DFT results

- VPO3 (space group R3m): GGA-PBEsol (remark: not the ground state) unit-cell volume (hexagonal axes) 186.3 Å³, number of atoms in the cell 15
- huttonite (thorium(IV) silicate): r²SCAN volume of the unit cell 298.3 Å³, number of atoms in the cell 24
- AsBIn$_{2}$P$_{2}$ (space group #164): DFT-LDA conventional cell volume (Z = 1) 102.2 Å³
- AuInPd$_{3}$Sn (space group #156): GGA-PBEsol conventional cell volume (6 atoms) 100.4 Å³
- AcAlV2O8 (space group P-3m1): r²SCAN volume of the conventional unit cell 169.0 Å³, number of formula units Z 1, volume per atom 14.08 Å³
- HgPb (space group #187): PET-MAD-S 1.6 (machine-learned potential) volume of the conventional unit cell (2 atoms) 56.40 Å³, volume per atom 28.20 Å³
- CdHg$_{2}$MgTe$_{4}$ (space group #82): HSE volume of the conventional unit cell 558.9 Å³, number of atoms in the cell 16, volume per atom 34.93 Å³
- Cd$_{2}$HgSSe$_{2}$ (space group #156): Stillinger-Weber (force field) unit cell volume (Z = 1) 161.1 Å³, volume per atom 26.86 Å³